First-principles data

* pyrochlore cadmium pyroniobate(110) surface: r2SCAN+rVV10 surface energy per unit area 1.6 J m-2